Simulation summary

DFT (r2SCAN) predicts that Ni3RhSi4 (space group #6) has a formation energy of -0.56 eV per atom.

DFT (r2SCAN) gives tetragonal TiH2 (remark: metallic, and in good metals electrons carry most of the heat) a K/G of 6.23, a speed of sound (longitudinal) of 6.81 km/s, a shear-wave speed cs of 2.48 km/s, a Debye-averaged speed of sound of 2.81 km/s, a θ_Debye of 436 K and a minimum lattice contribution to the thermal conductivity of 1.8 W/m-K.